## YScAu2Ge2 [#156]
DFT (PBEsol) results
average DOS within approximately ±0.2 eV of the Fermi level: 0.291 states/eV per atom
shear modulus (VRH average): 52.80 GPa
E_Hill: 136.4 GPa
single-crystal elastic constant C11: 199.0 GPa
single-crystal elastic constant C12: 109.4 GPa
single-crystal elastic constant C13: 62.70 GPa

## Bi2MgS4 [#12], p-type conduction
HSE06 with spin–orbit coupling results
absolute Seebeck coefficient S(T = 600 K) at doping level N = 1e+18 cm⁻³: 674 uV/K
absolute Seebeck coefficient S(T = 600 K) at doping level N = 1e+19 cm⁻³: 476 uV/K
absolute Seebeck coefficient S(T = 600 K) at doping level N = 1e+20 cm⁻³: 280 uV/K
absolute Seebeck coefficient S(T = 600 K) at doping level N = 1e+21 cm⁻³: 105 uV/K

## LiSr2YTe4 [P2/m]
r2SCAN with spin–orbit coupling results
SOC-induced valence-band spin splitting: 0.00 meV
spin-splitting parameter α of the valence band: 0.00 eV Å
conduction-band spin splitting Δc: 0.00 meV
k-linear conduction-band spin-splitting coefficient: 0.00 eV Å

## Cu5Au2Zn5 [#12]
r2SCAN meta-GGA results
hyperbolic window width: 0.00 eV
interband ε2 averaged over 800–2500 nm: 22